Calculated properties

r²SCAN gives SrCaHfTiO6 in F-43m (remark: has imaginary modes) a largest imaginary phonon frequency of -191 cm-1 and an ω$_{max}$ of 884 cm-1. r²SCANh predicts that RbCu2S3 in C2/m has a ΔE$_f$ of -0.45 eV per atom. r²SCAN+rVV10 predicts that P63/mmc Nb2AlC(0001) on Pnma BeAl2O4(100) has a shortest interatomic distance across the interface of 2.36 Å and an interfacial dipole energy of 1.43 eV. r²SCAN gives Al$_8$La$_3$Ca in #156 a Ca-site V$_{zz}$ of 0.06 ×10²¹ V/m², a Ca quadrupolar asymmetry parameter η$_Q$ of 0.00, a magnitude of the Ca quadrupole coupling constant of 0.061 MHz and a frequency of the uppermost Ca NQR line of 0.013 MHz. PBEsol gives Hf2RuGe2 in P4/mbm a lowest optical phonon frequency at Γ (imaginary shown as negative) of -52.76 cm-1. r²SCAN predicts that Ni$_2$Ca$_2$GeSi in #99 has a bulk elastic modulus of 67 GPa. PBEsol predicts that a (100) film of CaPd4In2 (about 8 Å thick (on the ordered crystal's own axes), with Ga for the outermost In) has a mean nearest-neighbour (NN) spacing of 2.638 Å, an out-of-plane distance between the outermost atoms of 6.249 Å and a minimum distance d$_{min}$ from a substitution site to any atom in the rest of the slab of 2.544 Å. GW (G₀W₀@HSE06) predicts that Sr2PbO4-type SnCd$_2$O$_4$ has a computed band gap of 2.14 eV. HSE06 gives WCoP$_2$ in #194 a cell volume per atom of 12.9 Å^3/atom. r²SCAN predicts that Cs$_2$AgO$_4$N in #29 has a magnetic moment of 0.00 μB per atom. r²SCAN gives MgNiAs in R-3m a plasma frequency of 4.29 eV, a root mean square (RMS) electron velocity on the Fermi surface of 5.01 ×10⁵ m/s, a ρλ of 14.3 ×10⁻¹⁶ Ω m², a ħω_p,min of 4.14 eV, a largest principal value of ω$_p$ of 4.36 eV and an electrical resistivity times electron mean free path (ρ·λ) for transport along the best axis of 14.1 ×10⁻¹⁶ Ω m². r²SCAN gives Ho2ZrS5 in Pnma a position of the strongest infrared absorption band of 206 cm-1, a maximum IR mode intensity of 999 km/mol, a total infrared intensity of 4194 km/mol and a wavenumber of the highest-lying longitudinal polar phonon of 367 cm-1. r²SCAN predicts that Rh3In2Sn in P-3m1 has an In-site V$_{zz}$ of -0.54 ×10²¹ V/m², an In quadrupolar asymmetry parameter η$_Q$ of 0.00, a magnitude of the In quadrupole coupling constant of 10.1 MHz, a frequency of the uppermost In NQR line of 1.68 MHz, a Sn-site V$_{zz}$ of 1.79 ×10²¹ V/m² and a Sn quadrupolar asymmetry parameter η$_Q$ of 0.00. r²SCAN predicts that Ti$_3$Zr$_3$Ge$_2$Si in #189 has a magnitude of the Ti quadrupole coupling constant of 12.1 MHz, a frequency of the uppermost Ti NQR line of 2.41 MHz, a Ge-site V$_{zz}$ of 3.61 ×10²¹ V/m², a Ge quadrupolar asymmetry parameter η$_Q$ of 0.00, a magnitude of the Ge quadrupole coupling constant of 17.1 MHz and a frequency of the uppermost Ge NQR line of 2.85 MHz. HSE06 gives BiEuRb in #129 a computed band gap of 1.22 eV. r²SCAN with HSE06 band edges predicts that Zn vacancy in ZnInGaO4 in Cmcm (in the growth that favours it most) has a defect formation energy with E$_F$ halfway between the VBM and CBM of 3.44 eV. PBEsol predicts that FeCo2Ni2 in R3m has a cell volume per atom of 10.5 Å^3/atom. r²SCAN gives W$_2$CuYbO$_8$ in #13 (at 300 K) a v$_{median}$ of heat carriers along the axis of smallest κ of 1.3 km/s and a median heat-carrier lifetime in the least thermally conductive direction of 5.4 ps. r²SCAN gives SnZnLi$_2$STe$_3$ in #8 a lowest optical phonon frequency at Γ (imaginary shown as negative) of 53.93 cm-1. r²SCAN gives AcGeRuO$_6$ in #163 a Ru spin moment magnitude (with SOC) of 1.57 μ_B. r²SCAN gives Zn$_2$GdBaGe$_2$ in #194 a cell volume per atom of 24.0 Å^3/atom. r²SCAN gives Nb$_5$Ta$_4$Ti$_2$ in #2 (remark: metallic, and in good metals electrons carry most of the heat) a bulk-to-shear modulus ratio of 4.16, a longitudinal sound velocity of 4.57 km/s, a v$_t$ of 1.95 km/s, a mean sound velocity v$_m$ of 2.20 km/s, a Debye temperature of 251 K and a glass limit of κ$_{lat}$ of 0.69 W/(m K). r²SCAN gives Sr2TcO3N in Cmcm a ΔE$_f$ of -2.20 eV per atom. AM05 predicts that IrWO4 in I41md (+1.6% uniaxial strain along [100]) has a N(E) within ~0.4 eV of E$_F$ of 0.500 states/eV per atom.